| Compound | Space group | Theory | per-atom electron population of the occupied As(4s) states | Occupied As 4s band center relative to the Fermi level [eV] | per-atom electron population of the occupied As(4p) states | Occupied As 4p band center relative to the Fermi level [eV] |
|---|---|---|---|---|---|---|
| V12Ga3As | Pmmm, #47 | r2SCAN meta-GGA | 1.5 | -12.56 | 3.8 | -4.85 |